DFT results

- NbCo2Fe (space group No. 123): PBEsol (remark: not the ground state) c12 157.6 GPa, c13 190.0 GPa, c33 303.1 GPa, c44 109.9 GPa, maximum atom-resolved spin moment 2.663 Bohr magnetons, magnetocrystalline anisotropy K per atom (K > 0 for an easy axis) -0.002 meV atom⁻¹
- B1 uranium antimonide: LDA c12 5.14 GPa, c44 3.96 GPa, maximum atom-resolved spin moment 2.137 Bohr magnetons, Poisson's ratio (Hill) 0.350 [measured: ordered moment = 2.82 μB (for U, antiferromagnetic)]
- Ru2CoAl (space group No. 123): r²SCAN c12 115.2 GPa, c13 170.7 GPa, c33 341.7 GPa, c44 153.3 GPa, maximum atom-resolved spin moment 2.065 Bohr magnetons, Poisson's ratio (Hill) 0.275